Calculated properties

Formula & Space group & System & Method & Linear specific heat coefficient γ [mJ/(mol K²)] \\
\hline
Co$_{6}$ZrP$_{4}$ & P-6m2 & +1.2% equibiaxial strain in (10-10) & PBEsol+DMFT & 26.04 \\
GaTi$_{2}$C MAX phase & P6$_{3}$/mmc & - & PBEsol+DMFT & 3.440 \\
Ir$_{3}$Co$_{13}$ & P4/mmm & - & PBEsol+DMFT & 678.9 \\
infinite-layer SrCuO2 & P4/mmm & +3.6% uniaxial strain along [110], other dimensions held & PBEsol+DMFT & 2.428 \\
MnIr & Pmma & - & PBEsol+DMFT & 6.236 \\
CoSb$_{3}$Se$_{3}$S$_{5}$ & Cm & - & PBEsol+DMFT & 15.19 \\
VPt2S4Te2 & C2/m & sheet, 2 layers & PBEsol+DMFT & 67.239 \\
RhPt3 & Pm-3m & - & PBEsol+DMFT & 20.244 \\
Fe$_{2}$CsSe$_{3}$ & Cmcm & - & PBEsol+DMFT & 18.162 \\
Co$_{2}$Rh$_{3}$Ru & P3m1 & - & PBEsol+DMFT & 52.698 \\
TiWMoCo & Imm2 & - & PBEsol+DMFT & 15.332 \\
CuPd$_{2}$Zr & I4/mmm & - & PBEsol+DMFT & 3.804 \\
NiCrSrP$_{2}$ & F222 & - & PBEsol+DMFT & 11.450 \\
TiZrBe$_{4}$ & Immm & -1% equibiaxial strain in (001) & PBEsol+DMFT & 7.788 \\
CoSc$_{2}$ & I4/mcm & - & PBEsol+DMFT & 9.348 \\
In$_{5}$Mg$_{3}$Ni$_{4}$ & P-43m & in the unit cell of Pt$_{4}$Mg$_{3}$In$_{5}$ & PBEsol+DMFT & 26.83 \\
Fe$_{3}$Si$_{2}$ & R-3m & - & PBEsol+DMFT & 57.45 \\
Al$_{3}$Co$_{4}$V & P4/mmm & - & PBEsol+DMFT & 33.296 \\
GaAuCu$_{2}$Se$_{4}$ & I-42m & +1% equibiaxial strain in (100) & PBEsol+DMFT & 14.648 \\
NiHf$_{6}$Ge$_{2}$ & P-62m & uniaxially strained by +0.5% along [0001] & PBEsol+DMFT & 19.530 \\
chromium titanium aluminum carbide (TiCr2AlC2) & P6$_{3}$/mmc & sheared by +3.38% between the [11-20] and [0001] axes & PBEsol+DMFT & 18.246 \\
ScFe$_{2}$O & I4$_{1}$/amd & in the unit cell of Fe$_{2}$InO & PBEsol+DMFT & 77.20 \\
CoCu5 & P4/mmm & +0.75% uniaxial strain along [001] & PBEsol+DMFT & 36.120 \\
VNb$_{2}$ZrN$_{4}$ (100) surface & Imm2 & 4.5 Å thick film & PBEsol+DMFT & 18.328 \\
InCoPtSc & F-43m & - & PBEsol+DMFT & 43.44 \\
BiCo$_{3}$La$_{3}$ & P6$_{3}$/m & - & PBEsol+DMFT & 54.264 \\
LaRh2SiP & I4mm & - & PBEsol+DMFT & 8.225 \\
V6Ga2C & I4/mmm & (101) surface, 8.8 Å film & PBEsol+DMFT & 20.673 \\
SnRh & P6$_{3}$/mmc & - & PBEsol+DMFT & 1.804 \\
GaAlZnV & Pmm2 & superlattice, 2/2 stacking & PBEsol+DMFT & 6.956 \\
Zr$_{4}$MoHfN$_{6}$ & Pm & uniaxially strained by +1.2% along [001] & PBEsol+DMFT & 9.44 \\
TiZnB & P-3m1 & - & PBEsol+DMFT & 2.658 \\